SCAN predicts that zinc-blende BeSe in F-43m has a unit cell volume of 136.9 Å³, a number of formula units Z of 4 and a volume per atom of 17.11 Å³.
SevenNet-l3i5 (machine-learned potential) gives Cu1 Pd2 Sc3 in P4/mmm, no. 123 a unit cell volume (6 atoms) of 107.1 Å³.